{"compound": "UGd3O4Cl4", "space_group": "Pmm2", "method": "r2SCAN+U", "formation energy [eV/atom]": -3.30}
{"compound": "magnesium metasilicate (MgSiO3)", "space_group": "Pbcn", "method": "r2SCAN0", "net magnetic moment [μB/atom]": 0.00}
{"compound": "AgGa3Al", "space_group": "Pmma", "method": "DFT-r2SCAN", "interband ε2 (3 eV)": 11, "interband ε2 (5 eV)": 3.3}
{"compound": "MgScO4B", "space_group": "Pmc2_1", "method": "DFT-r2SCAN", "electrons per atom (filled shells, Sc 3d)": 1.2, "band centre from the valence band top (filled shells, Sc 3d) [eV]": -2.83, "electrons per atom (filled shells, B 2p)": 1.0, "band centre from the valence band top (filled shells, B 2p) [eV]": -4.77, "electrons per atom (filled shells, O 2p)": 5.1, "band centre from the valence band top (filled shells, O 2p) [eV]": -2.68}
{"compound": "BaSr2Ca9", "space_group": "P4/mmm", "method": "DFT-r2SCAN", "resistivity times mean free path along worst axis [×10⁻¹⁶ Ω m²]": 34.7, "spin polarisation of current [%]": 9}
{"compound": "PtCo2Hf5", "space_group": "I4/mcm", "method": "DFT-r2SCAN", "formation energy [eV/atom]": -0.43}
{"compound": "Pt2Mg4Ca", "space_group": "P4_2/mnm", "method": "DFT-r2SCAN", "colour CIELAB (L*)": 86, "colour CIELAB (a*)": -3, "colour CIELAB (b*)": 7, "colour CIELAB (C*)": 8}
{"compound": "Zn10CuPt6", "space_group": "P-31m", "method": "DFT-r2SCAN", "states at the Fermi level per eV per atom of its element (Pt 5d)": 0.21, "states at the Fermi level per eV per atom of its element (Cu 3d)": 0.12, "states at the Fermi level per eV per atom of its element (Zn 3d)": 0.009}
{"compound": "BiCaPb2Br2Cl", "space_group": "P4/mmm", "method": "PET-OMAD-S (machine-learned potential)", "elastic constant C44 [GPa]": 7.33, "Poisson's ratio (Hill average)": 0.340, "longitudinal speed of sound in a polycrystal [km/s]": 2.811, "transverse speed of sound in a polycrystal [km/s]": 1.384, "elastic Debye temperature [K]": 143.1}
{"compound": "Y2Mo3O12", "space_group": "P-421m", "method": "DFT-r2SCAN", "bulk over shear modulus": 1.98, "longitudinal sound speed [km/s]": 5.37, "transverse sound speed [km/s]": 2.95, "mean sound speed [km/s]": 3.29, "Debye temperature [K]": 382, "minimum lattice thermal conductivity [W/(m K)]": 0.95}
{"compound": "Sn2AlLa2", "space_group": "Immm", "method": "DFT-r2SCAN", "states at the Fermi level per eV per atom of its element (La 5d)": 0.57, "states at the Fermi level per eV per atom of its element (La 4f)": 0.054, "states at the Fermi level per eV per atom of its element (Al 3p)": 0.14, "states at the Fermi level per eV per atom of its element (Sn 5s)": 0.023, "states at the Fermi level per eV per atom of its element (Sn 5p)": 0.19}
{"compound": "MnF2", "space_group": "Pbcn", "method": "r2SCAN+U", "mean on site force constant (Mn) [N/m]": 164, "mean on site force constant (F) [N/m]": 93}